DFT (PBE) gives BiBa2AgO6 (space group R-3) a conventional cell volume (hexagonal axes, 30 atoms) of 465.6 Å³.